DFT results

Formula; Space group; Case; Functional; Remark; Result
Cs2Rb2TeSe; P4mm, no. 99; -; r²SCAN+rVV10; -; "field gradient Vzz (Cs) 3.11 ×10²¹ V/m²; field gradient's asymmetry (Cs) 0.58; quadrupole coupling size (Cs) 0.258 MHz; highest NQR line (Cs) 0.053 MHz; field gradient Vzz (Rb) -1.37 ×10²¹ V/m²; field gradient's asymmetry (Rb) 0.57"
NiBrCl2; P-1, no. 2; -; r²SCAN+U+rVV10; -; site moments (Ni) 1.67 μB
rubidium tetraperoxoniobate (Rb3Nb(O2)4); I-42m, no. 121; hole-type charge carriers; r²SCAN+SOC; The holes are so heavy that they may hop rather than move in bands, which the calculation assumes; "highest power factor over relaxation time (300 K) 9.0 ×10¹⁰ W/(m K² s); highest power factor over relaxation time (600 K) 8.5 ×10¹⁰ W/(m K² s); highest power factor over relaxation time (900 K) 7.2 ×10¹⁰ W/(m K² s)"
K3Ce3MgS8; R-3m; -; r²SCAN+rVV10; -; volume 27.6 Å³ per atom
Cu2ScAlO4; R-3m, no. 166; -; DFT-PBEsol; -; theoretical smallest direct gap 2.062 eV
Rb2NbF7; C2/c, no. 15; -; r²SCAN shifted to the HSE06 gap; -; "refractive index at 589 nm (at 16° from c) 1.50; refractive index at 589 nm (along b) 1.52; refractive index at 589 nm (at 56° from a) 1.53"
MgHgSi2P4; I-4; As on Si's site, site 2d at 0 0.5 0.75; r²SCAN with HSE06 band edges; -; "unpaired electrons (charge +1) 0.00; unpaired electrons (charge 0) 1; unpaired electrons (charge -1) 0.00"
NbNiSi2; P4/nmm, no. 129; -; PET-OMat-S (machine-learned potential); without LO-TO splitting; highest zone-center phonon frequency 373 cm⁻¹
P42/mnm CoGa3(001)/F-43m ZnTe(100) interface; -; -; r²SCAN+rVV10; -; "shortest distance across 2.37 Å; interface dipole -1.16 eV"
BaMgSiS4; P21/m, no. 11; hole-type charge carriers; r²SCAN+SOC; -; "highest power factor over relaxation time (300 K) 13 ×10¹⁰ W/(m K² s); highest power factor over relaxation time (600 K) 23 ×10¹⁰ W/(m K² s); highest power factor over relaxation time (900 K) 28 ×10¹⁰ W/(m K² s)"
Co3Zn5; Cmmm, no. 65; -; DFT-r2SCAN; -; "wavelength (dip in reflectance) 620 nm; reflectance (dip in reflectance) 45 %"
InSiTe; R-3m, no. 166; I incorporated on the Te sublattice; r²SCAN+rVV10 with HSE06 band edges; -; "transition level above valence band (+1/0) 0.88 eV; transition level below conduction band (+1/0) 0.02 eV"
BaYCu10; Pmmm; -; DFT-r2SCAN; -; "electrons per atom (filled shells, Ba 5p) 6.0; band centre from the Fermi level (filled shells, Ba 5p) -13.54 eV; electrons per atom (filled shells, Y 4d) 2.2; band centre from the Fermi level (filled shells, Y 4d) -2.84 eV; electrons per atom (filled shells, Cu 3d) 9.8; band centre from the Fermi level (filled shells, Cu 3d) -3.13 eV"
Zr2N2Po; P63/mmc, no. 194; (0001) surface; DFT-r2SCAN; -; work function 4.64 eV
MoCu; Pnma; -; EAM (force field); doubtful: it relaxed to a cell whose proportions differ from the given one's by over 8%; volume 14.1 Å³ per atom
KAuS3; C2/c, no. 15; -; DFT-HSE06; -; "theoretical least direct gap 2.88 eV; theoretical band gap with spin-orbit coupling 2.70 eV; theoretical least direct gap with spin-orbit coupling 2.84 eV"
Ga2Te2Se; Cc, no. 9; -; r²SCAN+rVV10; -; "bulk over shear modulus 1.51; longitudinal sound speed 3.27 km/s; transverse sound speed 1.94 km/s; mean sound speed 2.15 km/s; Debye temperature 207 K; minimum lattice thermal conductivity 0.42 W/(m K)"
Cu2ZnSiSe2S2; C2, no. 5; N incorporated on the Se sublattice; DFT-HSE06; further charges may be stable; "transition level above valence band (0/-1) 0.38 eV; transition level below conduction band (0/-1) 1.68 eV"
Zr7C2N5; P-1; neutral Zr vacancy (next to 3 C and 3 N), 28-atom cell, from the pure elements; PET-OMAD-S (machine-learned potential); -; formation energy 5.65 eV
CaMg2Cu4; I4/mcm, no. 140; (100) surface, 7.7 Å slab; DFT (LDA); doubtful: it includes the strain energy of another functional's geometry; surface energy 1.35 J/m²
CaMgAu2; P4/mmm, no. 123; -; DFT-PBEsol; -; lowest optical phonon at the zone centre (negative if imaginary) 62.59 cm⁻¹
SrSbAsO6; P312, no. 149; -; optPBE-vdW; doubtful; hole mass (harmonic mean over directions) 4.205 m_e
K3NaS2; Ibam, no. 72; -; r²SCAN+rVV10 shifted to the HSE06 gap; -; "refractive index at 589 nm (along a) 1.89; refractive index at 589 nm (along b) 1.89; refractive index at 589 nm (along c) 1.87"
Mo2W2Se7S; Cm; -1% uniaxial strain along [001]; r²SCAN+D3(BJ); -; "longest distance from W to its first shell of neighbours 2.526 Å; mean transverse strain 0.194 %"